Crystal, Symmetry, System, Method, Remark, Result
AsTe, C2, -, r²SCAN+rVV10, -, average As Bader charge 0.06 e; average Te Bader charge -0.06 e
ordered SnTe₀.₂₅S₀.₇₅, Pm, electron transport, r²SCAN + spin-orbit coupling, "The undoped crystal's own electrons and holes change the coefficient by 10 μV/K or more up to 10¹⁸ per cm³ at 600 K and up to 10¹⁹ at 900 K, and the second set's often at heavier doping and lower temperature too. Those values hang on the gap, and on giving electrons and holes the same relaxation time. r2SCAN usually makes a gap too narrow. HSE06 gives these bands a gap of 0.66 eV", largest ratio of power factor to scattering time at 300 K with a thermopower of at least 100 μV/K in magnitude 8.1 ×10¹⁰ W/(m K² s); largest ratio of power factor to scattering time at 600 K with a thermopower of at least 100 μV/K in magnitude 40 ×10¹⁰ W/(m K² s)
"Si(100) contacted by VSi₂, with interfacial Ti", -, -, r²SCAN, -, interfacial energy σ 1.31 J/m²
Zn2Ni3O8, P63mc, -, r²SCAN+U, -, electric field gradient (EFG) Vzz at nickel nuclei 6.38 ×10²¹ V/m²; electric field gradient asymmetry η at the nickel nucleus 0.23; absolute value of the nuclear quadrupole coupling constant of nickel 25.0 MHz; position of the highest-frequency peak in the nickel NQR spectrum 12.6 MHz
ordered Hf₂.₅Zr₂.₅Sb₃, Amm2, -, r²SCAN, -, "plasma frequency 2.46 eV; vF,rms 2.75 ×10⁵ m/s; ρ·λ 25.3 ×10⁻¹⁶ Ω m²; lowest Drude plasma frequency 2.05 eV; maximum plasma frequency 3.09 eV; best-axis ρλ 17.7 ×10⁻¹⁶ Ω m²"
La₃Pt₄As₄, Immm, -, r²SCAN, -, Re εr at 633 nm wavelength 3.5; imaginary part of the dielectric constant at a wavelength of 633 nm 14
Rb5P3O10, C2/c, -, r²SCAN, -, energy above the convex hull 0.0 meV per atom; E_coh per atom 4.78 eV atom⁻¹; mass per unit volume 3.36 g/cc
GdAg₂Si₂, I4/mmm, -, r²SCAN, -, lightness in the CIE L*a*b* color space 75; CIE 1976 a* coordinate 0.00; yellowness (b*) 3; chroma in the CIE L*a*b* colour space 3
Ba₃MgNp₂O₉, C2, -, r²SCAN+U, -, nearest-neighbour Np–O distance 2.05 Å; nearest-neighbour Mg–O distance 2.10 Å; nearest-neighbour Ba–O distance 2.86 Å
CoScTe, F-43m, -, r²SCAN, without LO-TO splitting, highest optical phonon frequency at Γ 252 1/cm
C₁₂H₈P₈, P-1, -, r²SCAN+rVV10 shifted to the HSE06 gap, -, refractive index in the long-wavelength limit 2.25; electronic part of the relative permittivity (εel) 5.06; refractive index n (λ = 589 nm) 2.38; long-wavelength refractive-index anisotropy 0.198; birefringence Δn at 589 nm 0.225; Abbe's number 12
Ru₂CrSi, Fm-3m, "double counting: fixed, bands: r2scan, kelvin: 600", r²SCAN+DMFT at 600 K with a fixed double counting, -, "magnetic-ion character at the poorer band edge in DMFT, set to 0 if gapless or if a wide band determines the gap 47 %"
ordered In₀.₅Ga₀.₅N, Pmc2₁, -, HSE06 + spin-orbit coupling, -, Seebeck coefficient S of the undoped material at 900 K -706 uV/K
La₂MgPd₄Ge₃, P-4m2, -, r²SCAN, -, enthalpy of formation -0.86 eV atom⁻¹
Ni₃Pt, Imm2, -, r²SCAN, -, bare intraband plasma frequency ħω_p 5.50 eV; lowest bare plasma energy over all polarisations 4.94 eV; lowest plasmon frequency 23.12 eV; −ε′/ε″ (633 nm) 0.61; solar absorptance αs (opaque) 29 %; visible transmittance T_vis at a film thickness of 10 nm 19 %
MgZn₄Co₆O₁₆, Cm, -, r²SCAN+U, -, energy above the convex hull 141 meV per atom; mass per unit volume 5.63 g/cc